Calculations on Sn2TeAt2 (R-3m) with r²SCAN+rVV10 yield an average Bader charge of Sn of 0.76 e, an average Bader charge of Te of -0.74 e and an average Bader charge of At of -0.39 e.

Calculations on cubic HfTiCoIr (F-43m, No. 216) with r²SCAN yield a plasma energy of 3.54 eV, an rms band velocity at the Fermi level of 3.58 ×10⁵ m/s, an electrical resistivity times electron MFP of 15.1 ×10⁻¹⁶ Ω m² and a current spin polarization of 36 %.

With r²SCAN, we obtain for rhombohedral La$_{2}$Mg$_{15}$Ag$_{2}$ (R-3m, No. 166) a width of the energy range where the principal components of Re ε differ in sign of 0.00 eV and an interband ε$_{2}$ averaged over 800–2500 nm of 51.

Calculations on orthorhombic TiGeO$_{4}$ (Cmmm, No. 65) (element: Ti) with r²SCAN, harmonic yield a lowest optical phonon frequency ω$_{opt}$(Γ) in r2SCAN (< 0 if imaginary) of 117 cm-1, a highest Γ-point phonon frequency without LO-TO splitting (r2SCAN) of 826 cm-1, a lowest cell-doubling phonon frequency (r2SCAN, negative if imaginary) of 100 cm-1, a frequency of the most unstable phonon mode from r2SCAN (negative, or 0 if all modes are stable) of 0 cm-1, a r²SCAN maximum phonon frequency ω$_{max}$ of 844 cm-1 and an average phonon frequency ⟨ω⟩ calculated with r2SCAN of 417 cm-1.

Calculations on Cu on Al's site in Cu2Al2Te3Se (C2) with r²SCAN+rVV10 with HSE06 band edges (remark: further charges may be stable) yield a N$_{unpaired}$ (q = -1) of 1 and a N$_{unpaired}$ (q = -2) of 0.00.

With r²SCAN+rVV10, we obtain for tetragonal CsAuO (I4/mmm, No. 139) (at 300 kelvin) a median heat-carrier MFP of 17 nm, a v$_{median}$ of heat-carrying phonons of 1.2 km s⁻¹ and a median τ of heat-carrying phonons of 13 ps.

Calculations on conduction electrons in monoclinic Ag$_{3}$VO$_{4}$ with HSE06+SOC yield a thermoelectric power at 300 K and a carrier density of 1e+18 cm⁻³ of -590 uV/K, a thermoelectric power at 300 K and a carrier density of 1e+19 cm⁻³ of -392 uV/K, a thermoelectric power at 300 K and a carrier density of 1e+20 cm⁻³ of -197 uV/K and a thermoelectric power at 300 K and a carrier density of 1e+21 cm⁻³ of -45 uV/K.

Calculations on Ba3AmTa2O9 (P-3m1) with r²SCAN yield a V$_{zz}$ at the Ta nucleus of 4.69 ×10²¹ V/m², a η$_{Q}$(Ta) of 0.00, a magnitude of e²qQ/h at the Ta site of 359 MHz and a highest Ta NQR frequency of 77.0 MHz.

With r²SCAN+rVV10, we obtain for Mo2SiTeSe5 (P2) a volumetric mass density of 5.08 g/cc, a ΔE vs. competing phases of 43 meV per atom and an E$_{coh}$ of 4.21 eV per atom.

With r²SCAN, we obtain for orthorhombic Sc$_{3}$AlGe$_{2}$ (Immm, No. 71) a reflectance at 450 nm of 43 %, a reflectance at 550 nm of 42 %, a reflectance at 633 nm of 47 % and a reflectance at 650 nm of 48 %.

Calculations on triclinic C$_{11}$H$_{13}$CuN$_{5}$O$_{4}$ (P-1, No. 2) with r²SCAN+rVV10 yield a stiffness matrix element C$_{44}$ of 14.3 GPa, a stiffness matrix element C$_{55}$ of 13.0 GPa, a stiffness matrix element C$_{66}$ of 12.3 GPa, a stiffness matrix element C$_{14}$ of 2.0 GPa, a stiffness matrix element C$_{15}$ of 10.2 GPa and a stiffness matrix element C$_{16}$ of 8.4 GPa.

With DD-RSH-CAM, we obtain for the point defect Si$_{\mathrm{V}}$ in tetragonal Ta$_{9}$VO$_{25}$ (I-4, No. 82) (remark: further charges may be stable) an acceptor ionization energy (0/-) of 1.69 eV and an E$_{CBM}$ - E(0/-) of 3.59 eV.